[r2SCAN shifted to the HSE06 gap] Sr2Pb2Cu3CmO8 in P2/m: calculated offset of the absorption onset above the band gap = 0.04 eV, optical absorption edge at 10 μm⁻¹ (direct transitions only) = 2.82 eV, α_direct at λ = 589 nm = 0.00 per μm, η_max of an ideal 0.5 μm thick solar cell (direct transitions only) = 18.0 %
[r2SCAN shifted to the HSE06 gap] orthorhombic BeMgK₂As₂ in Ibam: calculated offset of the absorption onset above the band gap = 0.10 eV, optical absorption edge at 10 μm⁻¹ (direct transitions only) = 2.95 eV, α_direct at λ = 589 nm = 1.0 per μm, η_max of an ideal 0.5 μm thick solar cell (direct transitions only) = 18.9 %
[r2SCAN+U shifted to the HSE06 gap] Mg2Nb2MoO8 in C2/c: calculated offset of the absorption onset above the band gap = 0.07 eV, optical absorption edge at 10 μm⁻¹ (direct transitions only) = 1.59 eV, α_direct at λ = 589 nm = 26 per μm, η_max of an ideal 0.5 μm thick solar cell (direct transitions only) = 29.4 %
[r2SCAN shifted to the HSE06 gap] monoclinic Na₂Si₃P₃ in C2/m: calculated offset of the absorption onset above the band gap = 0.38 eV, optical absorption edge at 10 μm⁻¹ (direct transitions only) = 2.85 eV, α_direct at λ = 589 nm = 0.41 per μm, η_max of an ideal 0.5 μm thick solar cell (direct transitions only) = 14.5 %
[r2SCAN+rVV10 shifted to the HSE06 gap] tetragonal GaAgGeSe₄ in I4̄: calculated offset of the absorption onset above the band gap = 0.04 eV, optical absorption edge at 10 μm⁻¹ (direct transitions only) = 2.81 eV, α_direct at λ = 589 nm = 0.00 per μm, η_max of an ideal 0.5 μm thick solar cell (direct transitions only) = 16.9 %
[r2SCAN shifted to the HSE06 gap with spin–orbit coupling] Rb2ThUN4 in P2/m: calculated offset of the absorption onset above the band gap = 0.30 eV, optical absorption edge at 10 μm⁻¹ (direct transitions only) = 2.99 eV, α_direct at λ = 589 nm = 0.00 per μm, η_max of an ideal 0.5 μm thick solar cell (direct transitions only) = 14.2 %
[r2SCAN+U shifted to the HSE06 gap] triclinic MnVP₄O₁₄ in P1: calculated offset of the absorption onset above the band gap = 0.03 eV, optical absorption edge at 10 μm⁻¹ (direct transitions only) = 2.07 eV, α_direct at λ = 589 nm = 14 per μm, η_max of an ideal 0.5 μm thick solar cell (direct transitions only) = 17.1 %
[r2SCAN+U shifted to the HSE06 gap] tetragonal CrGeMoO₆ in P4₂nm: calculated offset of the absorption onset above the band gap = 0.18 eV, optical absorption edge at 10 μm⁻¹ (direct transitions only) = 3.08 eV, α_direct at λ = 589 nm = 0.00 per μm, η_max of an ideal 0.5 μm thick solar cell (direct transitions only) = 13.3 %